[RPBE] K4GeCS6 (space group P-62m, no. 189): unit cell volume (12 atoms) = 378.9 Å³
[PBEsol] Fe2RhCo (space group P4/mmm): unit cell volume = 48.42 Å³, number of formula units Z = 1
[r²SCAN] Li2Pd (space group P6/mmm, no. 191): unit cell volume (3 atoms) = 41.55 Å³
[PBEsol0] Mg4ZnO5 (space group I4/m): unit cell volume = 183.5 Å³, number of formula units Z = 2, volume per atom = 9.176 Å³
[PBEsol] Ag2CuPS4 (space group C2, no. 5): unit cell volume (16 atoms) = 308.0 Å³
[r2SCAN+rVV10] BiSc3Te2 (space group Immm, no. 71): unit cell volume = 308.3 Å³, number of formula units Z = 2
[r2SCAN+rVV10] CaPdTe (space group F-43m): unit cell volume = 288.7 Å³, number of atoms in the cell = 12
[HSE06] BaCa2In6O12 (space group P-6): unit cell volume (21 atoms) = 274.9 Å³
[rev-vdW-DF2] ZrWS4 (space group P2/m, no. 10): unit cell volume = 116.8 Å³, number of formula units Z = 1
[r2SCAN+D3(BJ)] BaSe2O6 (space group R3, no. 146): unit cell volume (hexagonal axes) = 642.4 Å³, number of atoms in the cell = 27
[r²SCAN] HfWAlC (space group P-6m2): unit cell volume = 116.8 Å³, number of atoms in the cell = 8
[PBEsol] Fe2BiSbO8 (space group Immm, no. 71) (remark: not the ground state; doubtful): unit cell volume = 268.4 Å³, number of atoms in the cell = 24
[PBE] W7Ta (space group C2/m, no. 12): unit cell volume (Z = 2) = 261.3 Å³, volume per atom = 16.33 Å³
[PBE] alpha-aluminum oxyhydroxide: unit cell volume (Z = 4) = 121.4 Å³
[r²SCAN] Mn2Au3Si (space group P21): unit cell volume (Z = 8) = 743.5 Å³
[LDA] In3NbP2Cl2 (space group Fmm2, no. 42): unit cell volume = 724.6 Å³, number of atoms in the cell = 32, volume per atom = 22.64 Å³